Simulation summary

formula; symmetry; lab value; functional; remark; result
a-Si36.7B4.1O19N40.3; -; -; r2SCAN+rVV10; a learned potential made the glass; "longitudinal sound velocity v_l 9.13 km/s; shear-wave velocity V_S 5.32 km/s"
a-Si23B18.8O26.2N32; -; -; r2SCAN+rVV10; a learned potential made the glass; "longitudinal sound velocity v_l 7.92 km/s; shear-wave velocity V_S 4.55 km/s"
LuFe2O4 (lutetium iron oxide); No. 166; -; AM05; -; "longitudinal velocity of sound 5.77 km/s; shear sound velocity 2.83 km/s; Debye temperature θ_D 415 K"
cubic AlP; -; Debye temperature = 687 K (300 K); optB86b-vdW; -; "longitudinal velocity of sound 7.97 km/s; shear sound velocity 4.50 km/s; Debye temperature θ_D 538 K"